Computed values

## PtAg₂In (#119)
HSEsol+SOC results
unit cell volume: 135.0 Å³
number of formula units Z: 2

## rock-salt niobium carbide
r2SCAN+SOC results
unit cell volume (Z = 4): 90.02 Å³

## SiSbS3 (R-3)
rev-vdW-DF2 results
unit cell volume (hexagonal axes, 30 atoms): 697.9 Å³

## ZrSiC₂ (#187)
rev-vdW-DF2 results
unit cell volume: 53.52 Å³
number of atoms in the cell: 4

## Co₄SiGe₃ (#8)
PBEsol results
unit cell volume: 200.7 Å³
number of atoms in the cell: 16

## Y5IrRhO12 (C2)
PBEsol results
unit cell volume (38 atoms): 491.2 Å³
volume per atom: 12.93 Å³

## P₂O₅ (phosphorus pentoxide) (#4)
r2SCAN+rVV10 results
unit cell volume (Z = 2): 188.2 Å³

## BaSrCo4O6 (C2/m)
HSE06 results
unit cell volume: 335.4 Å³
number of formula units Z: 2

## Sr₇CuPd₈F₄₈ (#2)
HSE06 results
unit cell volume: 1035 Å³
number of formula units Z: 1

## HoTaO4 (C2/c)
r2SCAN results
unit cell volume (24 atoms): 289.7 Å³

## LaAlO₃ (lanthanum aluminate) (#148)
SevenNet-0 (machine-learned potential) results
unit cell volume (hexagonal axes, Z = 6): 382.1 Å³

## A15 Cr₃Os
SCAN results
unit cell volume (8 atoms): 95.73 Å³
volume per atom: 11.97 Å³

## zinc-blende GaSb (F-43m)
PBE results
unit cell volume (Z = 4): 240.0 Å³
volume per atom: 30.00 Å³

## CaPd₂GeSi (#129)
MACE-MPA-0 (machine-learned potential) results
unit cell volume: 185.4 Å³
number of formula units Z: 2

## Sr₃Ru₂Se₇ (#139)
r2SCAN results
unit cell volume (Z = 2): 592.9 Å³
volume per atom: 24.71 Å³

## Al4As3Sb (Pmm2)
GFN1-xTB (tight binding) results
unit cell volume: 180.1 Å³
number of formula units Z: 1
volume per atom: 22.51 Å³